[MACE-MPA-0 (machine-learned potential)] YSc4GaN6 (space group P3m1): volume of the conventional unit cell (Z = 1) = 140.4 Å³
[DFT-LDA] rock-salt YP (space group Fm-3m): unit cell volume = 171.5 Å³, number of atoms in the cell = 8
[r²SCAN+rVV10] B2NAs (space group P-6m2): unit cell volume (4 atoms) = 53.92 Å³
[HSE06 hybrid DFT] K2CuIrH6 (space group P-3m1): cell volume V = 142.1 Å³, number of atoms in the cell = 10
[DFT (PBEsol)] SrCdO2 (space group Pnma): unit-cell volume (16 atoms) = 237.4 Å³
[DFT (PBEsol)] FeCoNi2 (space group Pm) (remark: doubtful: it relaxed to a cell whose proportions differ from the given one's by over 8%): unit cell volume = 126.8 Å³, number of atoms in the cell = 12, volume per atom = 10.57 Å³
[vdW-DF-cx] hexagonal CsMgCl3 (space group P6_3/mmc): volume of the conventional unit cell (10 atoms) = 277.6 Å³, volume per atom = 27.76 Å³
[PET-OMAD-S (machine-learned potential)] In4AlPAs4 (space group I4mm): volume of the conventional unit cell = 426.8 Å³, number of formula units Z = 2
[r2SCAN meta-GGA] KNa4InO4 (space group P-42m): conventional cell volume (10 atoms) = 163.0 Å³, volume per atom = 16.30 Å³
[MACE-MPA-0 (machine-learned potential)] Cd2SiGeO6 (space group R3): volume of the unit cell (hexagonal axes, 30 atoms) = 338.1 Å³
[PET-OMat-S (machine-learned potential)] CaHN (space group Ama2): volume of the conventional unit cell = 134.9 Å³, number of atoms in the cell = 12
[r2SCAN meta-GGA] TaNbMo10 (space group C2/m): unit-cell volume = 383.5 Å³, number of formula units Z = 2
[DFT (PBE)] Lu2Pd2In (space group P4/mbm): volume of the conventional unit cell = 214.4 Å³, number of formula units Z = 2
[r²SCAN+rVV10] BiHgSe2Br (space group C2/m): unit cell volume = 549.2 Å³, number of atoms in the cell = 20
[DFT-LDA] face-centered cubic Ta: unit cell volume (4 atoms) = 70.95 Å³
[r2SCAN meta-GGA] Ti3W5 (space group I-4m2): unit cell volume = 254.5 Å³, number of atoms in the cell = 16, volume per atom = 15.91 Å³
[r²SCAN+rVV10] C6H11NO3S (space group C2): unit-cell volume = 812.2 Å³, number of formula units Z = 4
[vdW-DF3-opt2] RbVN2 (space group Fd-3m): conventional cell volume (32 atoms) = 563.3 Å³
[r2SCAN meta-GGA] Sc5CuSe6S2 (space group R3m): volume of the unit cell (hexagonal axes, Z = 3) = 987.2 Å³
[r²SCAN+rVV10] CuAlSnS4 (space group P4_122): conventional cell volume (Z = 4) = 525.0 Å³
[r²SCAN+U] MgHg2Se3 (space group Imm2): unit cell volume (12 atoms) = 340.6 Å³
[BLYP] ZrPt2Zn (space group P4/mmm): unit-cell volume (4 atoms) = 70.67 Å³
[PET-OMAD-S (machine-learned potential)] AlBPSb (space group P3m1): unit cell volume (Z = 1) = 76.77 Å³, volume per atom = 19.19 Å³
[DFT-LDA] MgPb4SnSe4S2 (space group P2/m): volume of the conventional unit cell (12 atoms) = 308.0 Å³
[DFT (PBE)] Hg2ZnTeS2 (space group Imm2): conventional cell volume = 330.0 Å³, number of atoms in the cell = 12
[r2SCAN meta-GGA] LuCuB5O10 (space group Ibam): unit cell volume = 658.9 Å³, number of atoms in the cell = 68
[DFT (PBEsol)] Ba2Mn2Bi2O (space group P63/mmc) (remark: not the ground state): unit cell volume = 385.5 Å³, number of atoms in the cell = 14, volume per atom = 27.54 Å³
[OFR2] Ti2NbAu (space group Fm-3m): unit cell volume (16 atoms) = 260.4 Å³
[r2SCAN meta-GGA] B2 AuMg: unit cell volume (2 atoms) = 34.97 Å³
[r²SCAN+rVV10] HgWS2 (space group P-3m1): volume of the conventional unit cell (8 atoms) = 160.6 Å³
[rVV10] MnVSe4 (space group P2/m): cell volume V = 127.6 Å³, number of atoms in the cell = 6
[r²SCAN+rVV10] CsBaSb (space group F-43m): volume of the unit cell = 618.4 Å³, number of atoms in the cell = 12